With r2SCAN+rVV10, we obtain for double perovskite cesium sodium lanthanum chloride a mean Bader basin volume (Cs) of 40.7 Å³, a mean Bader basin volume (Na) of 8.5 Å³, a mean Bader basin volume (La) of 20.0 Å³ and a mean Bader basin volume (Cl) of 35.5 Å³. Calculations on Zr₂NiZn₆ (space group P-3m1) with r²SCAN yield a mean Bader basin volume (Zr) of 15.7 Å³, a mean Bader basin volume (Ni) of 14.5 Å³ and a mean Bader basin volume (Zn) of 15.5 Å³. Calculations on Ni₅O₄(AsO₄)₂ (space group C2) with r2SCAN+U yield a mean Bader basin volume (Ni) of 7.9 Å³, a mean Bader basin volume (As) of 7.7 Å³ and a mean Bader basin volume (O) of 12.3 Å³. Calculations on C₁₆H₂₂N₂O₅ (space group P1) with r2SCAN+rVV10 yield a mean Bader basin volume (C) of 8.5 Å³, a mean Bader basin volume (H) of 5.9 Å³, a mean Bader basin volume (O) of 16.4 Å³ and a mean Bader basin volume (N) of 13.6 Å³. With r2SCAN+rVV10, we obtain for DL-alanine (C₃H₇NO₂) a mean Bader basin volume (C) of 7.0 Å³, a mean Bader basin volume (H) of 4.6 Å³, a mean Bader basin volume (O) of 17.0 Å³ and a mean Bader basin volume (N) of 12.8 Å³. With r²SCAN, we obtain for Y₃Co₂Sn₃ (space group Cmcm) a mean Bader basin volume (Y) of 16.9 Å³, a mean Bader basin volume (Co) of 19.7 Å³ and a mean Bader basin volume (Sn) of 29.8 Å³. With r²SCAN, we obtain for VRu₂P (space group Cmcm) a mean Bader basin volume (V) of 9.4 Å³, a mean Bader basin volume (Ru) of 15.1 Å³ and a mean Bader basin volume (P) of 12.6 Å³. With r2SCAN+U, we obtain for La₂MgMoO₆ (space group P2₁/c) a mean Bader basin volume (La) of 17.7 Å³, a mean Bader basin volume (Mg) of 4.5 Å³, a mean Bader basin volume (Mo) of 10.2 Å³ and a mean Bader basin volume (O) of 12.9 Å³. Calculations on LiLuW2O8 (space group P2/c) with r²SCAN yield a mean Bader basin volume (Li) of 3.4 Å³, a mean Bader basin volume (Lu) of 11.8 Å³, a mean Bader basin volume (W) of 9.0 Å³ and a mean Bader basin volume (O) of 13.7 Å³. Calculations on Rb₂ThUN₄ (space group P2/m) with r²SCAN yield a mean Bader basin volume (Rb) of 25.1 Å³, a mean Bader basin volume (Th) of 19.9 Å³, a mean Bader basin volume (U) of 16.3 Å³ and a mean Bader basin volume (N) of 16.7 Å³. With r2SCAN+rVV10, we obtain for CrVSe₄ (space group P2/m) a mean Bader basin volume (Cr) of 9.9 Å³, a mean Bader basin volume (V) of 9.6 Å³ and a mean Bader basin volume (Se) of 26.4 Å³. With r²SCAN, we obtain for TaFeNiPt (space group Pmmm) a mean Bader basin volume (Ta) of 12.8 Å³, a mean Bader basin volume (Fe) of 11.2 Å³, a mean Bader basin volume (Ni) of 11.7 Å³ and a mean Bader basin volume (Pt) of 18.6 Å³.